Computed values

1. aluminium (I4/mmm): r²SCAN (remark: doubtful) average Fermi velocity 15.30 10⁵ m/s